PET-OMat-S (machine-learned potential) run on TiAg4Te2S2 in C2 finished: shear modulus (Hill average) = 14.39 GPa, Young's modulus (Hill average) = 38.37 GPa, highest zone-centre vibration of the computed cell = 362.7 cm⁻¹, energy of mixing from Ag4TiTe4 and Ag4TiS4 in the I-42m structure = 0.406 meV/atom, Poisson's ratio (Hill average) = 0.333, longitudinal speed of sound in a polycrystal = 3.190 km/s